* RbLiCaI4 in P21/m: r2SCAN+rVV10 energy above the convex hull 57 meV per atom, atomisation energy per atom 3.13 eV/atom, density ρ 3.96 g/cm³, heat of formation with spin-orbit effects included -1.617 eV/atom
* tetragonal Ag2 Al1 Mn1 Te4 in I-4: r2SCAN+rVV10 DOS at EF with SOC 0.38 per eV per atom
* rhombohedral Ag4 Al2 Mg1 in R-3m, (0001) facet, 6.9 Å thick layer: r²SCAN (remark: doubtful) work function Φ 3.7 eV
* trigonal Pb1 S2 Tl2 in P-3m1: HSE06 with spin-orbit coupling SOC-induced band gap narrowing (HSE06) 0.17 eV
* rhombohedral Ag1 Au1 Mg4 Rh2 in R-3m: r²SCAN average QTAIM atomic volume of Mg 5.4 Å³, average QTAIM atomic volume of Rh 26.6 Å³, average QTAIM atomic volume of Ag 24.5 Å³, average QTAIM atomic volume of Au 28.0 Å³
* monoclinic Ca5 Li8 Mg1 N12 Si4 in C2/m: r²SCAN formation enthalpy -1.1 eV/atom
* triclinic Al4 Ba3 O9 in P-1, point defect Cr_{Al}, 2i Wyckoff site with reduced coordinates (0.26, 0.72, 0.43): r2SCAN with HSE06 band edges acceptor ionization energy (-1/0) 4.51 eV, trap depth Ec − Et (-1/0) 0.90 eV, trap level Et − Ev (-2/-1) 5.23 eV, trap depth Ec − Et (-2/-1) 0.19 eV
* triclinic In1 Se3 in P1: HSE06 theoretical band-gap energy 1.5 eV
* monoclinic C2 S1 Y6 in C2/m: r²SCAN number of interstitial electrons per formula unit 0.55
* monoclinic As1 Na1 Se3 in C2/m: PET-OMat-S (machine-learned potential) (remark: doubtful: it relaxed to a cell whose proportions differ from the given one's by over 8%) frequency of the lowest Γ-point optical mode (negative values denote imaginary frequencies) 25.87 cm-1
* orthorhombic Ga1 Pt2 Rh1 Sn2 Y3 in Amm2: r²SCAN mean imaginary part of the interband dielectric function from 800 to 2500 nm 16
* monoclinic Ag2 Ge1 S3 in Cc, holes: r2SCAN+SOC (remark: The undoped crystal's own electrons and holes change the coefficient by 10 μV/K or more up to 10¹⁹ per cm³ at 900 K, and the second set's often at heavier doping and lower temperature too. Those values, of which some even have their sign reversed, hang on the gap, and on giving electrons and holes the same relaxation time. r2SCAN usually makes a gap too narrow. HSE06 gives these bands a gap of 1.54 eV) peak thermoelectric power factor per relaxation time at 300 K 16 ×10¹⁰ W/(m K² s), peak thermoelectric power factor per relaxation time at 600 K 25 ×10¹⁰ W/(m K² s), peak thermoelectric power factor per relaxation time at 900 K 31 ×10¹⁰ W/(m K² s)
* amorphous Co56Hf18P14Fe12: r²SCAN (remark: a learned potential made the glass) harmonic lattice specific heat CV at 100 K 0.184 J/(g K), harmonic lattice specific heat CV at 150 K 0.242 J/(g K), harmonic lattice specific heat CV at 200 K 0.272 J/(g K), harmonic lattice specific heat CV at 250 K 0.290 J/(g K), harmonic lattice specific heat CV at 300 K 0.300 J/(g K), harmonic lattice specific heat CV at 400 K 0.311 J/(g K)
* orthorhombic Ga2 La3 Rh1 in Pnma: r²SCAN maximum ρλ over the transport axes 68.2 ×10⁻¹⁶ Ω m²
* triclinic Ag1 In1 S5 Zn3 in P1: r²SCAN wavenumber of the most intense infrared band 237 cm-1, intensity of the strongest infrared line 353 km/mol, total integrated IR intensity 2633 km/mol, highest polar longitudinal optical phonon frequency 352 cm-1
* triclinic Lu1 Na1 P2 S6 in P-1: r²SCAN average on-site force constant of Na 20 N/m, average on-site force constant of Lu 121 N/m, average on-site force constant of P 393 N/m, average on-site force constant of S 153 N/m
* monoclinic As3 Sb1 Si2 Zn2 in C2, point defect Al_{Zn}, Δμ at the growth limit of lowest defect ΔHf: r2SCAN with HSE06 band edges E_form at the VBM (q = +1) 0.01 eV, E_form at the VBM (q = 0) 1.38 eV, E_form at the VBM (q = -1) 2.96 eV
* tetragonal Ba4 O12 Ti1 Zr3 in P4/mmm, holes: HSE06+SOC peak thermoelectric power factor per relaxation time at 300 K 22 ×10¹⁰ W/(m K² s), peak thermoelectric power factor per relaxation time at 600 K 40 ×10¹⁰ W/(m K² s), peak thermoelectric power factor per relaxation time at 900 K 55 ×10¹⁰ W/(m K² s)
* trigonal Ga5 In1 P6 in P3m1: B3LYP theoretical min. direct gap 2.169 eV
* orthorhombic Ga3 La1 Sr1 in Cmcm: r²SCAN maximum ρλ over the transport axes 130 ×10⁻¹⁶ Ω m²
* orthorhombic In3 Pd1 Y2 in Pmm2: r²SCAN In 5p electron count per atom (filled states) 2.3, EF-referenced center of mass of the occupied In 5p partial DOS -2.64 eV
* monoclinic C6H8Cl4N4Pt in C2/c: r2SCAN+rVV10 average Pt Bader charge 1.23 e, average C Bader charge 0.64 e, average N Bader charge -1.29 e, average H Bader charge 0.25 e, average Cl Bader charge -0.47 e
* tetragonal Ag2 Mg1 Sn1 Te4 in I-42m: r2SCAN+SOC (remark: The undoped crystal's own electrons and holes change the coefficient by 10 μV/K or more up to 10¹⁹ per cm³ at 600 K and up to 10¹⁹ at 900 K, and the second set's often at heavier doping and lower temperature too. Those values, of which some even have their sign reversed, hang on the gap, and on giving electrons and holes the same relaxation time. r2SCAN usually makes a gap too narrow. HSE06 gives these bands a gap of 0.64 eV) S (undoped, τ ∝ 1/DOS, 300 K) -417 μV/K, S (undoped, τ ∝ 1/DOS, 600 K) -215 μV/K, S (undoped, τ ∝ 1/DOS, 900 K) -145 μV/K
* BaTi4O9 in Pmmn: r²SCAN average electronic dielectric constant 5.20, average static dielectric constant 41.1, mean polar phonon frequency 75 meV, average phonon energy ⟨ħω⟩ 46 meV [expt.: static permittivity = 38 (ceramic, at 4 GHz)]
* BeCdGeS3O in P1, +1% biaxial strain in the (010) plane: PBEsol mean atomic volume 19 Å³ per atom
* Fm-3m Rh(110) on P31c Si3N4(10-10): r2SCAN+rVV10 with HSE06 band edges (remark: this method failed a lab check: a barrier's change between two metals on one substrate) Schottky barrier to the conduction band 4.00 eV, Schottky barrier to the valence band 2.15 eV
* tetragonal ordered CoGa0.2Al0.8 in P4/mmm: r²SCAN F_vib including zero-point energy at 50 K 49 meV per atom, F_vib including zero-point energy at 100 K 48 meV per atom, F_vib including zero-point energy at 200 K 39 meV per atom, F_vib including zero-point energy at 298 K 20 meV per atom, F_vib including zero-point energy at 600 K -76 meV per atom, F_vib including zero-point energy at 1000 K -261 meV per atom
* Heusler Co2ZrAl, (111) facet, Co-terminated, with Al beneath: r²SCAN work function Φ 3.8 eV
* hexagonal Fe1 Hf1 Si3 in P6_3/mmc: r²SCAN density ρ 7.43 g/cm³, ΔE vs. competing phases 403 meV per atom, atomisation energy per atom 5.12 eV/atom, Fermi-level density of states 0.50 per eV per atom
* tetragonal Ag1 O1 Rb5 S1 Te1 in P4mm: mBEEF formation enthalpy -1.1 eV/atom
* cubic Be1 Se4 Zn3 in P-43m, holes: HSE06+SOC maximum S²σ/τ at 600 K for abs(S) ≥ 100 μV/K 26 ×10¹⁰ W/(m K² s)
* Pt5S3Se5Te2 in P3m1, -1% biaxial strain in the (0001) plane: r2SCAN+D3(BJ) (remark: without LO-TO splitting) top zone-centre optical mode 316 cm-1